DFT results

Lu2WO6 in I-42m / HSE06 / lowest zone-center optical phonon frequency (negative if imaginary) 69.18 cm⁻¹
MgCu$_{2}$In$_{2}$S$_{5}$(010) surface in #8, 7.9 Å thick film / r²SCAN / mean NN distance 2.325 angstrom / distance between the top and bottom atomic planes of the slab 6.582 angstrom / minimum distance between any two atoms 2.223 angstrom
CuAg$_{3}$Si$_{2}$Se$_{6}$ in #1 / PET-OMat-S (machine-learned potential) / transverse sound velocity v$_{t}$ of the polycrystalline aggregate 1.785 km/s / Debye characteristic temperature from elastic data 206.1 K
Ca$_{3}$Ga$_{2}$O$_{6}$ in #139 / r²SCAN / C$_{11}$ 198 GPa / C$_{12}$ 176 GPa / C$_{13}$ 68.7 GPa / C$_{33}$ 247 GPa / C$_{44}$ 61.0 GPa / C$_{66}$ 121 GPa
AuCu in #141 / r²SCAN+rVV10 / N(E) within ~0.2 eV of E$_{F}$ 0.271 states/eV per atom / Fermi velocity averaged over the Fermi surface 11.78 10⁵ m/s
W$_{3}$C in #167 / r²SCAN, with independent particles / Im(ñ) of the film at 365 nm 2.71 / real part of the film's complex refractive index at 365 nm 3.35
ordered Sr$_{0.8}$Ca$_{0.2}$Au in #123 / r²SCAN / main component V$_{zz}$ of the EFG tensor at Ca 1.84 ×10²¹ V/m² / asymmetry parameter η of the Ca EFG tensor 0.00 / magnitude of the Ca quadrupole coupling constant 1.82 MHz / highest ν$_{NQR}$(Ca) 0.390 MHz
LiCrBO$_{3}$ in #2 / r²SCAN+U / energy above the hull (EAH) 111 meV atom⁻¹ / calculated density 3.33 g/cm^3
Ag$_{3}$CoPd$_{3}$O$_{8}$ in #12 / r²SCAN+U / magnetization 0.075 T / spin polarisation P(E$_{F}$) 9 %
(CH$_{3}$NH$_{3}$)$_{2}$NaRuCl$_{6}$ in #12 / r²SCAN+rVV10 / ΔH$_{f}$ -0.68 eV per atom
RbCdSb in #194 / r²SCAN+rVV10 shifted to the HSE06 gap / zero-frequency electronic refractive index 3.22 / ε$_{∞}$ 10.4 / optical constant n at 589 nm 3.24 / birefringence Δn at long wavelengths 1.308 / 589 nm birefringence 0.871 / direct optical absorption onset E$_{onset}$ at 1 μm⁻¹ 0.77 eV
In2GaBN4 in R3m / HSE06 / calculated direct band gap 1.458 eV